First-principles data

| compound | symmetry | method | result |
|---|---|---|---|
| In2NP | R3m, rhombohedral | PET-OMAD-S (machine-learned potential) | cell volume (hexagonal axes) 483.0 Å³; number of formula units Z 6 |
| Ga3ZnCa2 | Fmmm, orthorhombic | DFT-r2SCAN | cell volume 1030 Å³; number of atoms in the cell 48 |